{"formula": "LaYGa2Si2", "sg": "P-3m1", "xc": "PET-OMat-S (machine-learned potential)", "unit cell volume (6 atoms) [Å³]": 128.3}
{"formula": "3R-ScCuO2", "xc": "TPSS", "unit cell volume (hexagonal axes) [Å³]": 155.8, "number of atoms in the cell": 12}